Calculated properties

SevenNet-l3i5 (machine-learned potential) run on La2MoN2O2 (P-6m2) (remark: doubtful: it relaxed to a cell whose proportions differ from the given one's by over 8%) finished: volume of the unit cell (Z = 1) = 118.1 Å³
DFT (LDA) run on SiZrO4 (Cmmm) finished: unit-cell volume (Z = 2) = 121.3 Å³
DFT (PBEsol) run on Ag₂GeSiTe₄ (Aem2) finished: unit cell volume (32 atoms) = 993.4 Å³, volume per atom = 31.04 Å³
vdW-DF2 run on Ag₂AlBaS₄ (I222) finished: unit cell volume (Z = 2) = 402.2 Å³
PBE+D3(BJ) run on HfMoS₄ (Cm) finished: cell volume (Z = 2) = 225.1 Å³, volume per atom = 18.76 Å³
hybrid DFT (HSE06) run on AgInO₈Te₂ (C2/m) finished: unit cell volume = 418.1 Å³, number of formula units Z = 2, volume per atom = 17.42 Å³
rVV10 run on C6H11NSe5 (P1) finished: unit cell volume (Z = 1) = 292.9 Å³, volume per atom = 12.73 Å³
DFT (PBEsol) run on CuInMgSn (P3m1) finished: cell volume = 86.56 Å³, number of atoms in the cell = 4, volume per atom = 21.64 Å³
DFT (r2SCAN) run on Mn₄N₂NiZn (P6̄m2) finished: unit cell volume (Z = 1) = 91.04 Å³, volume per atom = 11.38 Å³
r²SCAN+rVV10 run on CaWO4 (I41/a) finished: cell volume V (24 atoms) = 306.5 Å³
r²SCANh run on Lu₅NaO₁₂Ti₂ (P1̄) finished: unit-cell volume = 234.2 Å³, number of formula units Z = 1
PET-OMat-S (machine-learned potential) run on Sr2CdFeO4 (I4/mmm) finished: cell volume V (Z = 2) = 240.9 Å³, volume per atom = 15.06 Å³
BEEF-vdW run on Co₂Pd₃RuSi₃ (Amm2) (remark: doubtful) finished: unit cell volume = 241.6 Å³, number of atoms in the cell = 18
DFT (r2SCAN) run on Ir₅Mg₂Si₂Zn (P4/mbm) finished: volume of the unit cell (20 atoms) = 293.2 Å³
DFT (PBEsol) run on AgI3 (R-3m) finished: unit cell volume (hexagonal axes) = 451.7 Å³, number of atoms in the cell = 12, volume per atom = 37.64 Å³
DFT (PBEsol) run on CoMoTaTi (F4̄3m) finished: cell volume = 231.7 Å³, number of formula units Z = 4
DFT (r2SCAN) run on AgAlTe₂ (I4̄2d) finished: unit cell volume (16 atoms) = 491.5 Å³, volume per atom = 30.72 Å³
DFT (r2SCAN) run on CaCu2In4 (Pnma) finished: volume of the unit cell (Z = 4) = 588.3 Å³
hybrid DFT (HSE06) run on Cs₂F₆NNa (Fm3̄m) finished: volume of the conventional unit cell (40 atoms) = 640.3 Å³
r²SCAN+rVV10 run on MgMo₃S₄ (P1̄) finished: unit cell volume (16 atoms) = 292.0 Å³
r²SCAN+rVV10 run on Bi₃SrZr (Pbcm) finished: unit-cell volume = 630.6 Å³, number of atoms in the cell = 20, volume per atom = 31.53 Å³
r²SCAN+D3(BJ) run on TaMoS3Se (Cm) finished: volume of the unit cell = 229.7 Å³, number of atoms in the cell = 12, volume per atom = 19.14 Å³
DFT (PBEsol) run on FePd₅ (P6̄2m) finished: unit cell volume (6 atoms) = 85.33 Å³, volume per atom = 14.22 Å³
SevenNet-l3i5 (machine-learned potential) run on BeGaSiN3 (Cc) finished: volume of the unit cell = 227.9 Å³, number of atoms in the cell = 24